MACE-MPA-0 (machine-learned potential) gives Nb$_{Ta}$ in monoclinic HfTaVSi$_{6}$ [No. 3] (1 in 4) a substitutional energy of -0.20 eV.